| formula | symmetry | system | theory | calculated band gap [eV] | measured |
|---|---|---|---|---|---|
| TlSO2Cl | P21 | - | DFT-HSE06 | 3.49 | - |
| BaCaAuGa | R3m, No. 160 | - | DFT-PBEsol | 0.00 | - |
| Ba<sub>2</sub>Au<sub>6</sub>Tl<sub>5</sub>In | Pm, No. 6 | - | HISS | 0.00 | - |
| Y3Ir2Pd | P4/mmm | - | DFT-r2SCAN | 0.00 | - |
| Rh2CoGa | P4/mmm | - | DFT-r2SCAN | 0.00 | - |
| TaNbCr<sub>2</sub>Mo<sub>2</sub> | Imm2, No. 44 | - | LAK | 0.00 | - |
| WMoGa | I4mm, No. 107 | on the lattice of TaMoGa | HSE12s+SOC | 0.00 | - |
| Mg<sub>11</sub>Mn<sub>2</sub>O<sub>13</sub> | Immm, No. 71 | - | DFT-HSE06 | 4.13 | - |
| MgPb<sub>4</sub>SSe<sub>4</sub> | I4/m, No. 87 | +1% biaxial strain in the (001) plane | DFT-PBEsol | 0.68 | - |
| P<sub>2</sub>O<sub>5</sub> | Fdd2, No. 43 | - | DFT-HSE06 | 7.67 | P2O5 (amorphous): optical gap = 8.6 eV (UV absorption edge) |
| Rh<sub>4</sub>As<sub>4</sub>SO<sub>3</sub> | Cm, No. 8 | - | DFT-HSE06 | 1.21 | - |
| Cu<sub>3</sub>Zn(OH)<sub>6</sub>Cl<sub>2</sub> | R-3m, No. 166 | - | r²SCAN+U | 2.22 | - |